Simulation summary

formula  symmetry  theory  result
FePt12O16  Fm-3  r2SCAN+U  cell volume (Z = 4) 1433 Å³
t-tellurium  -  PBEsol+D4  cell volume 92.55 Å³; number of atoms in the cell 3; volume per atom 30.85 Å³